Computed values

At the HSE06 hybrid DFT level, KRhF₆ (potassium rhodium fluoride) (space group R3̄) (at 15 GPa) (remark: doubtful) shows a calculated electronic band gap of 1.72 eV.